First-principles data

According to r2SCAN+D4, Cd2ZrCl5 in I4/m has a plasma energy (minimum over polarisation directions) of 0.21 eV, a quasi-static Q_LSPR (−ε1/ε2) at 633 nm of 0.00, a reflectance R at λ = 633 nm of 16 % and a solar absorption efficiency of a flat surface of 72 %. According to PBE, Hf₄N₅ in I4/m, tetragonal (wavelength: 633, thickness: 10) has a plasma energy (minimum over polarisation directions) of 3.56 eV, a transparency bandwidth above the lowest plasmon energy of 0.42 eV, a reflectance R at λ = 633 nm of 22 %, a quasi-static Q_LSPR (−ε1/ε2) at 633 nm of 0.00, a CIE 1976 lightness (L*) of 60 and a color coordinate a* of -7. At the PBEsol level, ScAl2B6 in P6/mmm (wavelength: 555, thickness: 10) shows a plasma energy (minimum over polarisation directions) of 5.55 eV, a middle principal plasma frequency normalised by the highest of 0.90, a reflectance R at λ = 555 nm of 31 %, a quasi-static Q_LSPR (−ε1/ε2) at 555 nm of 0.00, a CIE 1976 lightness (L*) of 64 and a color coordinate a* of 10. According to r2SCAN, AlPdO₂ in R-3m, rhombohedral has a plasma energy (minimum over polarisation directions) of 1.07 eV, a solar absorption efficiency of a flat surface of 58 %, a quasi-static Q_LSPR (−ε1/ε2) at 633 nm of 0.00, a reflectance R at λ = 633 nm of 34 %, a visible light transmittance of a film 10 nm thick of 70 % and a reflectivity difference ΔR between polarisations at λ = 633 nm of 18 points.